At the r2SCAN+rVV10 level, the trigonal Ti3O(10-11)/cubic MgS(100) interface, fit 2 (remark: this method failed a lab check: work of separation) shows a work of separation of 1.54 J/m².
At the r2SCAN+rVV10 level, Fd-3m ZnGa2O4(110) on F-43m SiC(110) shows a work of separation of 2.36 J/m², a shortest distance across of 1.65 Å and an interface dipole of 0.198 eV.
According to r2SCAN+rVV10, the hexagonal MoN(10-10)/cubic Ir(100) interface has a work of separation of 4.35 J/m² and a shortest distance across of 1.97 Å.
According to r2SCAN+rVV10, the hexagonal MoS2(0001)/cubic CeO2(111) interface has a work of separation of 0.357 J/m², a shortest distance across of 2.95 Å and an interface dipole of 0.0631 eV.
At the r2SCAN+rVV10 level, the monoclinic ScTaO4(110)/orthorhombic CaB2O4(101) interface shows a work of separation of 0.79 J/m², a shortest distance across of 1.50 Å and an interface dipole of 0.85 eV.
At the r2SCAN+rVV10 level, Zr(0001) on ZnF2(110) (rutile structure) (remark: the interface didn't stay intact; this method failed its lab check) shows a work of separation of 2.42 J/m², a work of adhesion (at most twice the metal's surface energy) of 2.42 J/m² and a contact angle of 76 degrees.
According to r2SCAN+rVV10, the fluorite CaF2(111)/orthorhombic K2PtS2(011) interface has a work of separation of 0.433 J/m², a shortest distance across of 2.54 Å and an interface dipole of 0.613 eV.
According to r2SCAN+rVV10, the trigonal ZrS2(0001)/hexagonal ZnO(0001)B interface, fit 2 has a work of separation of 0.650 J/m² and a shortest distance across of 2.26 Å.
According to r2SCAN+rVV10, two-layer Mn2Ga2S5 (remark: this method failed a lab check: work of separation) has a work of separation of 0.267 J/m².
At the r2SCAN+rVV10 level, the bcc Mo(110)/tetragonal MgF2(100) interface, fit 2 (remark: this method failed a lab check: work of separation) shows a work of separation of 0.668 J/m².
According to r2SCAN+rVV10, the fluorite CaF2(111)/cubic Mg2Ge(111) interface has a work of separation of 0.515 J/m², a shortest distance across of 2.04 Å and an interface dipole of -1.01 eV.
At the r2SCAN+rVV10 level, P63/mmc Zn(0001) on I4/mmm TaNi2(110) shows a work of separation of 2.98 J/m², a shortest distance across of 2.56 Å and a contact potential of -0.821 eV.
At the r2SCAN+rVV10 level, the hexagonal Mg(0001)/C15 YPt2(111) interface shows a work of separation of 3.04 J/m², a shortest distance across of 2.67 Å and a contact potential of -1.08 eV.
At the r2SCAN+rVV10 level, the cubic InAs(100)/cubic Ge(100) interface shows a work of separation of 1.56 J/m², a shortest distance across of 2.44 Å and an interface dipole of 0.462 eV.
At the r2SCAN+rVV10 level, P4/mmm TiAl(101) on P21/c La2Si2O7(100) (remark: this method failed a lab check: work of separation) shows a work of separation of 0.71 J/m².
According to r2SCAN+rVV10, the C49 ZrSi2(021)/monoclinic BiS2(110) interface (remark: this method failed a lab check: work of separation) has a work of separation of 1.46 J/m².
At the r2SCAN+rVV10 level, the monoclinic HfS3(001)/trigonal CaCd2P2(0001) interface shows a work of separation of 0.42 J/m², a shortest distance across of 2.90 Å and an interface dipole of 0.39 eV.
At the r2SCAN+rVV10 level, Li(110)/VC(001) shows a work of separation of 2.16 J/m², a work of adhesion (at most twice the metal's surface energy) of 1.10 J/m², a contact angle of 0 degrees and a spacing of 2.06 Å.
According to r2SCAN+rVV10, Pnnm NiSb2(010) on R-3 TiNb3O6(10-11) (remark: this method failed a lab check: work of separation) has a work of separation of 0.72 J/m².
At the r2SCAN+rVV10 level, the orthorhombic Cu2SnTe3(101)/trigonal Ho2O2Se(0001) interface (remark: this method failed a lab check: work of separation) shows a work of separation of 0.47 J/m².
At the r2SCAN+rVV10 level, P63/mmc Mg(10-11) on P63mc Ru7B3(10-10) shows a work of separation of 3.49 J/m², a shortest distance across of 2.48 Å and a contact potential of -0.980 eV.
According to r2SCAN+rVV10, the hexagonal WS2(0001)/orthorhombic CaSc2O4(100) interface has a work of separation of 0.425 J/m², a shortest distance across of 3.04 Å and an interface dipole of 0.279 eV.
According to r2SCAN+rVV10, Fd-3m LiGa(111) on C2/m Pt3Si(11-1) has a work of separation of 2.41 J/m², a shortest distance across of 2.45 Å and a contact potential of -2.42 eV.
According to r2SCAN+rVV10, P213 RhSi(100) on Fm-3m TaC(100) has a work of separation of 2.59 J/m², a shortest distance across of 2.09 Å and a contact potential of 1.06 eV.